DFT results

r2SCAN meta-GGA gives RbKNbF₆ (P3̄1c) a principal component of the electric field gradient at the rubidium site of 4.30 ×10²¹ V/m², a Rb quadrupolar asymmetry parameter ηQ of 0.00, an unsigned quadrupole coupling constant (QCC) of Rb of 13.9 MHz, a highest nuclear quadrupole resonance frequency of rubidium of 6.93 MHz, a principal component of the electric field gradient at the potassium site of 2.24 ×10²¹ V/m² and a K quadrupolar asymmetry parameter ηQ of 0.00.
r2SCAN meta-GGA gives NbSiP (I4/mmm) a principal component of the electric field gradient at the phosphorus site of 5.65 ×10²¹ V/m² and a P quadrupolar asymmetry parameter ηQ of 0.00.
r2SCAN meta-GGA predicts that Fe₃NiRh₄ (Pmmm) has a principal component of the electric field gradient at the nickel site of -2.83 ×10²¹ V/m², a Ni quadrupolar asymmetry parameter ηQ of 0.50, an unsigned quadrupole coupling constant (QCC) of Ni of 11.1 MHz and a highest nuclear quadrupole resonance frequency of nickel of 5.76 MHz.
r2SCAN meta-GGA gives TlCu₃S₃ (Pm3̄n) a principal component of the electric field gradient at the thallium site of 0.00 ×10²¹ V/m², a principal component of the electric field gradient at the copper site of 1.35 ×10²¹ V/m², a Cu quadrupolar asymmetry parameter ηQ of 0.00, an unsigned quadrupole coupling constant (QCC) of Cu of 7.16 MHz, a highest nuclear quadrupole resonance frequency of copper of 3.58 MHz and a principal component of the electric field gradient at the sulfur site of 8.94 ×10²¹ V/m².
r2SCAN meta-GGA gives ordered BaIn₀.₅Ga₁.₅Sn₂ (P4̄m2) a principal component of the electric field gradient at the barium site of -0.44 ×10²¹ V/m², a Ba quadrupolar asymmetry parameter ηQ of 0.10, an unsigned quadrupole coupling constant (QCC) of Ba of 2.54 MHz, a highest nuclear quadrupole resonance frequency of barium of 1.27 MHz, a principal component of the electric field gradient at the indium site of -5.66 ×10²¹ V/m² and an In quadrupolar asymmetry parameter ηQ of 0.00.
r2SCAN meta-GGA predicts that IrInGa (P6̄2m) has a principal component of the electric field gradient at the indium site of -2.42 ×10²¹ V/m², an In quadrupolar asymmetry parameter ηQ of 0.91, an unsigned quadrupole coupling constant (QCC) of In of 45.2 MHz, a highest nuclear quadrupole resonance frequency of indium of 7.01 MHz, a principal component of the electric field gradient at the gallium site of -4.28 ×10²¹ V/m² and a Ga quadrupolar asymmetry parameter ηQ of 0.06.
r2SCAN+rVV10 gives Ba₂H₂O (Ibam) a principal component of the electric field gradient at the barium site of 16.5 ×10²¹ V/m², a Ba quadrupolar asymmetry parameter ηQ of 0.10, an unsigned quadrupole coupling constant (QCC) of Ba of 94.0 MHz, a highest nuclear quadrupole resonance frequency of barium of 47.1 MHz, a principal component of the electric field gradient at the oxygen site of 1.36 ×10²¹ V/m² and an O quadrupolar asymmetry parameter ηQ of 0.34.
r2SCAN meta-GGA gives Cr₂Al (I4/mmm) a principal component of the electric field gradient at the chromium site of -0.72 ×10²¹ V/m², a Cr quadrupolar asymmetry parameter ηQ of 0.00, an unsigned quadrupole coupling constant (QCC) of Cr of 2.63 MHz, a highest nuclear quadrupole resonance frequency of chromium of 1.31 MHz, a principal component of the electric field gradient at the aluminum site of -0.44 ×10²¹ V/m² and an Al quadrupolar asymmetry parameter ηQ of 0.00.
r2SCAN meta-GGA gives Ca2Pd3Si5 (Ibam) a principal component of the electric field gradient at the calcium site of 1.01 ×10²¹ V/m², a Ca quadrupolar asymmetry parameter ηQ of 0.10, an unsigned quadrupole coupling constant (QCC) of Ca of 0.999 MHz and a highest nuclear quadrupole resonance frequency of calcium of 0.214 MHz.
r2SCAN meta-GGA gives Hf₄FeBi₂ (I4/mcm) a principal component of the electric field gradient at the bismuth site of 16.4 ×10²¹ V/m², a Bi quadrupolar asymmetry parameter ηQ of 0.30, an unsigned quadrupole coupling constant (QCC) of Bi of 168 MHz and a highest nuclear quadrupole resonance frequency of bismuth of 27.8 MHz.
r2SCAN meta-GGA predicts that YCoRuSi2 (I-4m2) has a principal component of the electric field gradient at the yttrium site of -5.61 ×10²¹ V/m², an Y quadrupolar asymmetry parameter ηQ of 0.00, a principal component of the electric field gradient at the cobalt site of -0.75 ×10²¹ V/m², a Co quadrupolar asymmetry parameter ηQ of 0.00, an unsigned quadrupole coupling constant (QCC) of Co of 7.62 MHz and a highest nuclear quadrupole resonance frequency of cobalt of 1.63 MHz.
r2SCAN meta-GGA gives RaAg₆Se₄ (I4/mmm) a principal component of the electric field gradient at the radium site of -1.07 ×10²¹ V/m² and a Ra quadrupolar asymmetry parameter ηQ of 0.00.
r2SCAN meta-GGA gives Rb₂GdInO₄ (P3̄m1) a principal component of the electric field gradient at the rubidium site of -13.2 ×10²¹ V/m², a Rb quadrupolar asymmetry parameter ηQ of 0.00, an unsigned quadrupole coupling constant (QCC) of Rb of 42.5 MHz, a highest nuclear quadrupole resonance frequency of rubidium of 21.2 MHz, a principal component of the electric field gradient at the gadolinium site of 13.9 ×10²¹ V/m² and a Gd quadrupolar asymmetry parameter ηQ of 0.01.
r2SCAN meta-GGA predicts that ZrPt₅Sb (P4/mmm) has a principal component of the electric field gradient at the zirconium site of -2.03 ×10²¹ V/m², a Zr quadrupolar asymmetry parameter ηQ of 0.00, an unsigned quadrupole coupling constant (QCC) of Zr of 8.62 MHz, a highest nuclear quadrupole resonance frequency of zirconium of 2.59 MHz, a principal component of the electric field gradient at the antimony site of -1.25 ×10²¹ V/m² and a Sb quadrupolar asymmetry parameter ηQ of 0.00.
r2SCAN meta-GGA predicts that Ir2InSi2 (I4/mmm) has a principal component of the electric field gradient at the indium site of 8.22 ×10²¹ V/m², an In quadrupolar asymmetry parameter ηQ of 0.00, an unsigned quadrupole coupling constant (QCC) of In of 153 MHz, a highest nuclear quadrupole resonance frequency of indium of 25.6 MHz, a principal component of the electric field gradient at the silicon site of -2.18 ×10²¹ V/m² and a Si quadrupolar asymmetry parameter ηQ of 0.00.
r2SCAN meta-GGA gives NaCaYCdF₈ (I4̄m2) a principal component of the electric field gradient at the fluorine site of 2.54 ×10²¹ V/m² and a F quadrupolar asymmetry parameter ηQ of 0.94.
r2SCAN+rVV10 predicts that Sr₄P (Pm3̄m) has a principal component of the electric field gradient at the phosphorus site of 0.00 ×10²¹ V/m².
r2SCAN+rVV10 predicts that Cs₂GeI₂Br₄ (I4/mmm) has a principal component of the electric field gradient at the cesium site of 1.05 ×10²¹ V/m², a Cs quadrupolar asymmetry parameter ηQ of 0.00, an unsigned quadrupole coupling constant (QCC) of Cs of 0.087 MHz, a highest nuclear quadrupole resonance frequency of cesium of 0.019 MHz, a principal component of the electric field gradient at the germanium site of -1.71 ×10²¹ V/m² and a Ge quadrupolar asymmetry parameter ηQ of 0.00.
r2SCAN meta-GGA gives K₂NaCrH₆ (Fm3̄m) a principal component of the electric field gradient at the potassium site of 0.00 ×10²¹ V/m², a principal component of the electric field gradient at the sodium site of 0.00 ×10²¹ V/m², a principal component of the electric field gradient at the chromium site of 0.00 ×10²¹ V/m², a principal component of the electric field gradient at the hydrogen site of 0.73 ×10²¹ V/m², a H quadrupolar asymmetry parameter ηQ of 0.00 and an unsigned quadrupole coupling constant (QCC) of H of 0.050 MHz.
r2SCAN meta-GGA predicts that AgTaWO₆ (P3̄1c) has a principal component of the electric field gradient at the silver site of 1.07 ×10²¹ V/m², an Ag quadrupolar asymmetry parameter ηQ of 0.00, a principal component of the electric field gradient at the tantalum site of 4.61 ×10²¹ V/m², a Ta quadrupolar asymmetry parameter ηQ of 0.00, an unsigned quadrupole coupling constant (QCC) of Ta of 353 MHz and a highest nuclear quadrupole resonance frequency of tantalum of 75.7 MHz.
r2SCAN meta-GGA predicts that BaRhO₃ (P6₃/mmc) has a principal component of the electric field gradient at the barium site of 9.14 ×10²¹ V/m², a Ba quadrupolar asymmetry parameter ηQ of 0.00, an unsigned quadrupole coupling constant (QCC) of Ba of 52.2 MHz, a highest nuclear quadrupole resonance frequency of barium of 26.1 MHz, a principal component of the electric field gradient at the rhodium site of 12.6 ×10²¹ V/m² and a Rh quadrupolar asymmetry parameter ηQ of 0.00.
r2SCAN meta-GGA gives AgAl₃ (P1̄) a principal component of the electric field gradient at the silver site of -1.23 ×10²¹ V/m² and an Ag quadrupolar asymmetry parameter ηQ of 0.68.
r2SCAN meta-GGA predicts that TiMnIr₆ (P4/mmm) has a principal component of the electric field gradient at the titanium site of -0.40 ×10²¹ V/m², a Ti quadrupolar asymmetry parameter ηQ of 0.00, an unsigned quadrupole coupling constant (QCC) of Ti of 2.42 MHz, a highest nuclear quadrupole resonance frequency of titanium of 0.518 MHz, a principal component of the electric field gradient at the manganese site of 0.39 ×10²¹ V/m² and a Mn quadrupolar asymmetry parameter ηQ of 0.00.
r2SCAN meta-GGA predicts that Na₃Ca₂OsO₆ (C2/m) has a principal component of the electric field gradient at the calcium site of 2.80 ×10²¹ V/m², a Ca quadrupolar asymmetry parameter ηQ of 0.21, an unsigned quadrupole coupling constant (QCC) of Ca of 2.76 MHz and a highest nuclear quadrupole resonance frequency of calcium of 0.589 MHz.